* F8Ni2Sr (C2, monoclinic): r²SCAN+U switching barrier upper bound 218 meV/atom
* niahite (NH4MnPO4·H2O): r²SCAN+U+rVV10 switching barrier upper bound 228 meV/atom, polar well depth upper bound 228 meV/atom, ideal switching field upper bound 103 MV/cm, non-polar reference's energy above the crystal 228 meV/atom
* KLiO5Si2 (P2_1, monoclinic): r²SCAN switching barrier upper bound 168 meV/atom, polar well depth upper bound 159 meV/atom, ideal switching field upper bound 82.4 MV/cm, non-polar reference's energy above the crystal 161 meV/atom
* Ca3O5Si (P6_3mc, hexagonal): r²SCAN switching barrier upper bound 244 meV/atom, polar well depth upper bound 244 meV/atom, ideal switching field upper bound 75.9 MV/cm, non-polar reference's energy above the crystal 244 meV/atom